sodium calcium plutonium fluoride NaCa2PuF8 (space group No. 139) | r2SCAN+U | quadrupole coupling size (Ca): 0.302 MHz | highest NQR line (Ca): 0.064 MHz | field gradient Vzz (F): 1.57 ×10²¹ V/m² | field gradient's asymmetry (F): 0.92
C26H26Br2N4O2 (space group No. 2) | r2SCAN+rVV10 | quadrupole coupling size (Br): 539 MHz | highest NQR line (Br): 271 MHz
K2ReBr2Cl4 (space group No. 12) | r2SCAN+rVV10 | quadrupole coupling size (Re): 357 MHz | highest NQR line (Re): 107 MHz | field gradient Vzz (Br): 30.7 ×10²¹ V/m² | field gradient's asymmetry (Br): 0.02 | quadrupole coupling size (Br): 230 MHz | highest NQR line (Br): 115 MHz
Mo-Pt-Zn compound MoPt6Zn (space group No. 123) | r2SCAN | quadrupole coupling size (Zn): 0.370 MHz | highest NQR line (Zn): 0.111 MHz
ordered Ba0.2Sr0.4Ca0.4 (space group No. 127) | r2SCAN | quadrupole coupling size (Sr): 14.3 MHz | highest NQR line (Sr): 2.33 MHz | field gradient Vzz (Ca): -0.30 ×10²¹ V/m² | field gradient's asymmetry (Ca): 0.02 | quadrupole coupling size (Ca): 0.299 MHz | highest NQR line (Ca): 0.064 MHz
calcium yttrium molybdenum oxide CaY2MoO6 (space group No. 1) | r2SCAN+U | quadrupole coupling size (Mo): 5.79 MHz | highest NQR line (Mo): 1.71 MHz
Y4CoRu (space group C2/c) | r2SCAN | quadrupole coupling size (Ru): 54.5 MHz | highest NQR line (Ru): 16.3 MHz
scandium zirconium iron antimonide Sc3Zr3FeSb2 (space group No. 189) | r2SCAN | quadrupole coupling size (Sb): 5.13 MHz | highest NQR line (Sb): 1.54 MHz
iron cobalt gallium nitride Fe2CoGaN (space group No. 123) | r2SCAN | quadrupole coupling size (N): 0.479 MHz | highest NQR line (N): 0.359 MHz
Ba2CaPd9 (space group R-3m) | r2SCAN | quadrupole coupling size (Ca): 3.18 MHz | highest NQR line (Ca): 0.681 MHz
rubidium strontium chromium fluoride RbSr2Cr2F11 (space group No. 139) | r2SCAN+U | quadrupole coupling size (Sr): 7.79 MHz | highest NQR line (Sr): 1.30 MHz | field gradient Vzz (Cr): 0.49 ×10²¹ V/m² | field gradient's asymmetry (Cr): 0.00 | quadrupole coupling size (Cr): 1.79 MHz | highest NQR line (Cr): 0.895 MHz
La2NiAs (space group Cmcm) | r2SCAN+rVV10 | quadrupole coupling size (As): 14.8 MHz | highest NQR line (As): 7.49 MHz
Ca-Zr-Ta-Ir compound CaZrTaIr2 (space group No. 119) | r2SCAN | quadrupole coupling size (Zr): 50.3 MHz | highest NQR line (Zr): 15.1 MHz | field gradient Vzz (Ta): 20.6 ×10²¹ V/m² | field gradient's asymmetry (Ta): 0.00 | quadrupole coupling size (Ta): 1579 MHz | highest NQR line (Ta): 338 MHz
Sr4MnSn3O12 (space group Im-3m) | r2SCAN+U | quadrupole coupling size (Mn): 0.053 MHz | highest NQR line (Mn): 0.016 MHz | field gradient Vzz (Sn): 5.75 ×10²¹ V/m² | field gradient's asymmetry (Sn): 0.00
YFe2GeC (space group No. 63) | r2SCAN | quadrupole coupling size (Ge): 22.3 MHz | highest NQR line (Ge): 3.49 MHz | field gradient Vzz (C): -2.37 ×10²¹ V/m² | field gradient's asymmetry (C): 0.23
LuScS2Cl2 (space group No. 25) | r2SCAN+rVV10 | quadrupole coupling size (Sc): 5.73 MHz | highest NQR line (Sc): 1.19 MHz